DFT results

FeNbSe4 (P-6m2, no. 187) | rev-vdW-DF2 (remark: another spin order may be lower) | net magnetic moment: 1.52 μB/formula unit
CaSnGeF6 (Pmn2_1, no. 31) | PBE | total spin moment per formula unit: 0.00 μB
LiNb3O8 (P21/c) | HSE06 | magnetic moment per formula unit: 0.00 μB
kullerudite (NiSe2) | r²SCAN | net magnetic moment: 0.00 μB/formula unit
SnVO4 (C2/m, no. 12) | r²SCAN | total spin moment per formula unit: 1.00 μB
dhcp FeH (P6_3/mmc, no. 194) | PBEsol | net moment per formula unit: 1.85 μB
Co2Ni3Al2 (C2/m, no. 12) | PBEsol (remark: another spin order may be lower) | total spin moment per formula unit: 3.05 μB
CaFe2SiP (I4mm, no. 107) | r²SCAN | net magnetic moment: 4.98 μB/formula unit
ZnNiF5 (C2/c) | r2SCAN+U | magnetic moment: 0.00 μB per formula unit
Mn5Fe2O8 (P1, no. 1) | r2SCAN+U | total spin moment per formula unit: 0.00 μB
RbNpF5 (C2/c, no. 15) | r²SCAN | magnetic moment: 0.00 μB/formula unit
MnCo5P (P4/mmm, no. 123) | PBEsol (remark: another spin order may be lower) | net magnetic moment: 2.04 μB/formula unit
BaHg2In6 (P4/mmm, no. 123) | r2SCAN+rVV10 | total magnetic moment: 0.00 μB/formula unit
Hf2TaGe2 (P4/mbm) | r²SCAN | magnetic moment: 0.00 μB/formula unit
Zr3O3N2 (C2/c, no. 15) | r²SCAN | M_tot per f.u.: 0.00 μB
NbMo2VS8 (P-6m2, no. 187) | PBE+D3(BJ) (remark: another spin order may be lower) | net magnetic moment: 0.81 μB per formula unit